When LaInSn2 (P4/mmm) is calculated with r²SCAN, the phonon-limited resistivity at room temperature along the most conductive direction (r2SCAN) is 19.07 μΩ-cm, the resistivity anisotropy ρ_max/ρ_min (r2SCAN) is 1.1, the Ziman resistivity ρe-ph at T = 77 K (r²SCAN) is 4.30 μΩ-cm, the temperature coefficient of the phonon-limited resistivity at room temperature in r2SCAN is 0.341 % per K, the Drude relaxation time at room temperature (r2SCAN) is 6.7 fs and the r2SCAN plasma frequency is 6.10 eV. When YAlSi (Cmcm) is calculated with r²SCAN, the phonon-limited resistivity at room temperature along the most conductive direction (r2SCAN) is 11.38 μΩ-cm, the resistivity anisotropy ρ_max/ρ_min (r2SCAN) is 2.61, the Ziman resistivity ρe-ph at T = 77 K (r²SCAN) is 1.64 μΩ-cm, the temperature coefficient of the phonon-limited resistivity at room temperature in r2SCAN is 0.392 % per K, the Drude relaxation time at room temperature (r2SCAN) is 16.6 fs and the r2SCAN plasma frequency is 4.33 eV. When antiperovskite La3InN (Pm-3m) is calculated with r²SCAN, the phonon-limited resistivity at room temperature along the most conductive direction (r2SCAN) is 40.21 μΩ-cm, the resistivity anisotropy ρ_max/ρ_min (r2SCAN) is 1, the Ziman resistivity ρe-ph at T = 77 K (r²SCAN) is 6.86 μΩ-cm, the temperature coefficient of the phonon-limited resistivity at room temperature in r2SCAN is 0.365 % per K, the Drude relaxation time at room temperature (r2SCAN) is 12.8 fs and the r2SCAN plasma frequency is 3.08 eV. We ran r²SCAN on TaSiSb (P4/nmm, no. 129) and found that its phonon-limited resistivity at room temperature along the most conductive direction (r2SCAN) is 25.26 μΩ-cm, its resistivity anisotropy ρ_max/ρ_min (r2SCAN) is 1.53, its Ziman resistivity ρe-ph at T = 77 K (r²SCAN) is 4.25 μΩ-cm, its temperature coefficient of the phonon-limited resistivity at room temperature in r2SCAN is 0.37 % per K, its Drude relaxation time at room temperature (r2SCAN) is 27.0 fs and its r2SCAN plasma frequency is 2.52 eV. We ran r²SCAN on LiPd2Cu (P4/mmm, no. 123) and found that its phonon-limited resistivity at room temperature along the most conductive direction (r2SCAN) is 3.53 μΩ-cm, its resistivity anisotropy ρ_max/ρ_min (r2SCAN) is 1.14, its Ziman resistivity ρe-ph at T = 77 K (r²SCAN) is 0.68 μΩ-cm, its temperature coefficient of the phonon-limited resistivity at room temperature in r2SCAN is 0.359 % per K, its Drude relaxation time at room temperature (r2SCAN) is 42.3 fs and its r2SCAN plasma frequency is 5.49 eV. When Li2PtP (F-43m) is calculated with r²SCAN, the phonon-limited resistivity at room temperature along the most conductive direction (r2SCAN) is 47.26 μΩ-cm, the resistivity anisotropy ρ_max/ρ_min (r2SCAN) is 1, the Ziman resistivity ρe-ph at T = 77 K (r²SCAN) is 10.25 μΩ-cm, the temperature coefficient of the phonon-limited resistivity at room temperature in r2SCAN is 0.349 % per K, the Drude relaxation time at room temperature (r2SCAN) is 2.8 fs and the r2SCAN plasma frequency is 6.09 eV. We ran r²SCAN on Pd3Be5 (P4/mmm, no. 123) and found that its phonon-limited resistivity at room temperature along the most conductive direction (r2SCAN) is 12.24 μΩ-cm, its resistivity anisotropy ρ_max/ρ_min (r2SCAN) is 1.25, its Ziman resistivity ρe-ph at T = 77 K (r²SCAN) is 1.65 μΩ-cm, its phonon-limited (1/ρ)(dρ/dT) at room temperature is 0.408 % per K, its Drude relaxation time at room temperature (r2SCAN) is 9.4 fs and its r2SCAN plasma frequency is 6.32 eV. We ran r²SCAN on ScHfOsIr (F-43m, no. 216) and found that its phonon-limited resistivity at room temperature along the most conductive direction (r2SCAN) is 10.98 μΩ-cm, its resistivity anisotropy ρ_max/ρ_min (r2SCAN) is 1, its ρph(77 K) from Ziman's resistivity formula is 1.63 μΩ-cm, its temperature coefficient of the phonon-limited resistivity at room temperature in r2SCAN is 0.37 % per K, its Drude relaxation time at room temperature (r2SCAN) is 85.2 fs and its r2SCAN plasma frequency is 2.29 eV.